Sr3PbS4 [No. 221] | hybrid DFT (HSE06) | volume of the conventional unit cell: 216.8 Å³ | number of formula units Z: 1
TiSnO3 [P21/c] | hybrid DFT (HSE06) | volume of the conventional unit cell: 281.2 Å³ | number of formula units Z: 4
W3MoC4 [Imm2] | MACE-MPA-0 (machine-learned potential) | volume of the conventional unit cell: 164.1 Å³ | number of formula units Z: 2 | volume per atom: 10.25 Å³
MgZrIrGa [No. 216] | SG4 | volume of the conventional unit cell: 258.8 Å³ | number of formula units Z: 4
CsHf4Ti2Si10Te2 [No. 25] | r2SCAN+rVV10 | volume of the conventional unit cell (Z = 1): 350.0 Å³ | volume per atom: 18.42 Å³
TiCu2Al [Fm-3m] | SevenNet-0 (machine-learned potential) | volume of the conventional unit cell (16 atoms): 218.3 Å³
Cu2CdGeSe4 [C2] | DFT (PBEsol) | volume of the conventional unit cell (16 atoms): 364.7 Å³
Tm7Ta8AuC16 [No. 2] | DFT (r2SCAN) | volume of the conventional unit cell: 406.1 Å³ | number of atoms in the cell: 32
LaRhNiGa2 [No. 119] | rVV10 | volume of the conventional unit cell: 189.2 Å³ | number of formula units Z: 2 | volume per atom: 18.92 Å³
Mg2AlBiO6 [No. 146] | DFT-LDA | volume of the conventional unit cell (hexagonal axes, 30 atoms): 317.3 Å³
FeB-type LaSi [No. 62] | hybrid DFT (HSE06) | volume of the conventional unit cell (8 atoms): 204.9 Å³
LaTaN2O [P4mm] | WC | volume of the conventional unit cell: 67.24 Å³ | number of formula units Z: 1 | volume per atom: 13.45 Å³
MoCoPt2 [No. 63] | DFT (r2SCAN) | volume of the conventional unit cell (Z = 4): 228.2 Å³
Mg6S5Te [No. 156] | DFT (PBE) | volume of the conventional unit cell (12 atoms): 296.0 Å³
Ba4Al3Ge5 [No. 187] | DFT (r2SCAN) | volume of the conventional unit cell (Z = 1): 339.8 Å³
K3PO2S2 [No. 62] | r2SCAN+rVV10 | volume of the conventional unit cell: 710.4 Å³ | number of formula units Z: 4 | volume per atom: 22.20 Å³
V2IrC [No. 166] | DFT (r2SCAN) | volume of the conventional unit cell (hexagonal axes): 136.9 Å³ | number of formula units Z: 3
RbLi2AuSi4 [No. 59] | r2SCAN+rVV10 | volume of the conventional unit cell: 357.1 Å³ | number of formula units Z: 2 | volume per atom: 22.32 Å³
La2Pd3Pt9Sb2 [I4/mmm] | DFT (r2SCAN) | volume of the conventional unit cell: 563.5 Å³ | number of atoms in the cell: 32
C13H9BrO [No. 2] | r2SCAN+rVV10 | volume of the conventional unit cell: 501.6 Å³ | number of formula units Z: 2
CsTa26Nb4S4 [No. 139] | DFT (r2SCAN) | volume of the conventional unit cell (70 atoms): 1348 Å³
Gd2SiI2 [No. 166] | DFT (r2SCAN) | volume of the conventional unit cell (hexagonal axes, 15 atoms): 516.9 Å³
LaFeC2 [No. 9] | DFT (r2SCAN) | volume of the conventional unit cell: 223.4 Å³ | number of formula units Z: 4
garnet-type Na3Ga3Te2O12 | DFT (r2SCAN) | volume of the conventional unit cell (160 atoms): 1894 Å³